Calculated properties

Q: What does r2SCAN+U give for Cs2Np3O8(SeO3)2 in P-1, #2?
A: The calculated band gap E_g is 1.9 eV.